At the r2SCAN level, CaRuIrSi<sub>2</sub> (#119) shows an energy above hull of 0.0 meV/atom, a cohesive energy of 5.90 eV/atom, a states at Fermi level of 0.49 per eV per atom, an unenhanced Sommerfeld coefficient of 5.75 mJ/(mol K²), a density of 7.71 g/cm³ and a formation energy with spin-orbit coupling of -0.918 eV/atom.
At the r2SCAN level, Y<sub>3</sub>Ga<sub>5</sub> (#62) shows an energy above hull of 30 meV/atom, a cohesive energy of 4.06 eV/atom, a states at Fermi level of 0.46 per eV per atom, an unenhanced Sommerfeld coefficient of 8.64 mJ/(mol K²) and a density of 6.06 g/cm³.